Computed values

compound & symmetry & method & isochoric heat capacity (50 K) [J/(mol K)] & isochoric heat capacity (100 K) [J/(mol K)] & isochoric heat capacity (200 K) [J/(mol K)] & isochoric heat capacity (298 K) [J/(mol K)] & isochoric heat capacity (600 K) [J/(mol K)] & isochoric heat capacity (1000 K) [J/(mol K)] & measured \\
\hline
beta-AlH$_{3}$ & - & r2SCAN & 3.2 & 10.8 & 25.2 & 38.0 & 66.4 & 83.2 & AlH3 (R-3c): heat capacity 40.2 J/(mol K) (single crystal, 298 K) \\
SnHPO$_{4}$ & No. 14 & r²SCAN+rVV10 & 25.2 & 52.5 & 84.7 & 106.4 & 142.1 & 158.2 & - \\
CsICl2 & R-3m & r²SCAN+rVV10 & 56.8 & 80.4 & 93.6 & 96.8 & 98.8 & 99.6 & - \\
ordered W$_{0.5}$Mo$_{0.5}$Se$_{2}$ & No. 164 & r²SCAN+rVV10 & 15.3 & 40.5 & 62.4 & 68.7 & 73.2 & 74.4 & - \\
Ca$_{2}$(Se$_{2}$O$_{5}$)(SeO$_{3}$) & No. 2 & r2SCAN & 51 & 122 & 207 & 251 & 299 & 315 & - \\
Ba$_{2}$Ag(PO$_{4}$)$_{2}$ & No. 12 & r2SCAN & 60 & 122 & 190 & 230 & 289 & 309 & - \\
Cu$_{2}$HgSnSe$_{2}$S$_{2}$ & No. 42 & r2SCAN & 76.8 & 134.4 & 176.8 & 188.0 & 196.8 & 198.4 & - \\
V$_{3}$GaN & No. 63 & r2SCAN & 14.0 & 47.5 & 86.5 & 103.0 & 118.0 & 122.5 & - \\
Ba$_{7}$Ir(BO$_{3}$)$_{6}$ & No. 148 & r2SCAN & 141 & 294 & 458 & 554 & 698 & 755 & - \\
Ca$_{2}$CuO$_{2}$F$_{2}$ & No. 139 & r2SCAN & 17.5 & 65.8 & 125.3 & 148.4 & 167.3 & 171.5 & - \\
Ca9Sn3N2 & P-3m1 & r2SCAN & 108 & 214 & 295 & 322 & 342 & 347 & - \\
BaB$_{2}$S$_{4}$ & No. 167 & r²SCAN+rVV10 & 46.9 & 78.4 & 114.8 & 134.4 & 160.3 & 168.7 & - \\
Zn$_{2}$As$_{2}$O$_{7}$ & No. 15 & r2SCAN & 40 & 95 & 165 & 202 & 249 & 264 & - \\
LaMo6S8 & R-3 & r2SCAN & 58 & 164 & 288 & 330 & 363 & 370 & - \\
CuSO4 & C2/c & r2SCAN & 18.0 & 42.0 & 75.0 & 96.6 & 128.4 & 141.0 & CuSO4 (Pnma): heat capacity 24.09 cal/(mol K) (273 to 293 K) \\
Fe$_{2}$C$_{2}$N$_{3}$H$_{3}$F$_{5}$ & No. 15 & r2SCAN & 46 & 111 & 182 & 222 & 291 & 328 & - \\